Q: What does r2SCAN+rVV10 give for Y4Sb3Te in No. 221?
A: The energy above hull is 6 meV/atom, the cohesive energy is 5.02 eV/atom, the states at Fermi level is 0.24 per eV per atom, the unenhanced Sommerfeld coefficient is 4.48 mJ/(mol K²), the density is 6.00 g/cm³ and the formation energy with spin-orbit coupling is -1.481 eV/atom.

Task: estimate the r2SCAN+rVV10 result for YAgUS4 in Imma.
Answer: energy above hull 37 meV/atom, cohesive energy 5.32 eV/atom, states at Fermi level 0.09 per eV per atom, unenhanced Sommerfeld coefficient 1.47 mJ/(mol K²), density 5.30 g/cm³ and formation energy with spin-orbit coupling -1.632 eV/atom

Task: estimate the r2SCAN+rVV10 result for CsGdNiS3 in No. 11.
Answer: energy above hull 72 meV/atom, cohesive energy 4.72 eV/atom, states at Fermi level 0.20 per eV per atom, unenhanced Sommerfeld coefficient 2.88 mJ/(mol K²) and density 4.47 g/cm³

Q: What does PBEsol+DMFT give for the (10-10) surface of ScNi2Sb in P63/mmc (3.6 Å film)?
A: The electronic heat capacity coefficient γ is 5.536 mJ/(mol K²).

Q: What does PET-OMAD-S (machine-learned potential) give for HfZrCB in No. 123?
A: The lowest optical phonon at the zone centre (negative if imaginary) is 156.3 cm⁻¹, the mean linear thermal expansion coefficient at 300 K is 7.897 10⁻⁶/K, the thermal expansion coefficient across the c axis at 300 K is 7.285 10⁻⁶/K, the thermal expansion coefficient along the c axis at 300 K is 9.123 10⁻⁶/K, the mean Grüneisen parameter at 300 K is 1.816 and the heat capacity at constant pressure at 300 K is 78.56 J/(mol K).

Task: estimate the r2SCAN meta-GGA result for Y2MgZn3 in No. 164.
Answer: energy above hull 33 meV/atom, cohesive energy 2.75 eV/atom, states at Fermi level 0.54 per eV per atom, unenhanced Sommerfeld coefficient 7.62 mJ/(mol K²) and density 5.31 g/cm³

Task: estimate the r2SCAN meta-GGA result for amorphous Ni51Ta24Zr14P11 (remark: a learned potential made the glass).
Answer: vibrational entropy at 300 K 3.94 k_B per atom and zero-point energy 33.4 meV/atom

Q: What does r2SCAN meta-GGA give for Zn2InGa8 in No. 8?
A: The energy above hull is 64 meV/atom, the cohesive energy is 2.49 eV/atom, the states at Fermi level is 0.30 per eV per atom, the unenhanced Sommerfeld coefficient is 7.9 mJ/(mol K²) and the density is 6.41 g/cm³.